DFT results

| Compound | Space group | System | Theory | Theoretical band gap [eV] |
|---|---|---|---|---|
| C₁₅H₁₂S₄ | P2₁2₁2, no. 18 | - | r2SCAN+rVV10 | 1.8 |
| AlCrAsO6 | P-31c | - | DFT-HSE06 | 0.8 |
| Pt₂S₆V | P3̄m1, no. 164 | - | TPSS | 0.0 |
| Co₂Hf₅In₄ | Pbam, no. 55 | - | DFT-r2SCAN | 0.0 |
| ordered In₀.₃₇₅Al₀.₆₂₅Sb₀.₈₇₅As₀.₁₂₅ | R3m, no. 160 | - | GW (G₀W₀@r2SCAN) | 0.5 |
| MoNV | P3m1, no. 156 | - | DFT-r2SCAN | 0.0 |
| H₄LiNaNi | I4mm, no. 107 | - | DFT-HSE06 | 1.3 |
| C₆H₁₆Cu₂N₂O₁₂ | P1̄, no. 2 | under 1 GPa pressure | HSE06+D3(BJ) | 0.7 |